derived from HSE06, and from the study of a defect (r2SCAN, against HSE06's band edges) predicts that zirconium on the tantalum site (Zr$_\text{Ta}$) in Ta$_{9}$VO$_{25}$ (space group I-4) has a depth of the dopant acceptor level from the nearest band edge of 0.99 eV. derived from HSE06, and from the study of a defect (r2SCAN, against HSE06's band edges, with one trapped carrier's self-interaction removed) predicts that Zr on Ta's site in Ta2O5 (space group Pmmn) has a depth of the dopant acceptor level from the nearest band edge of 0.67 eV.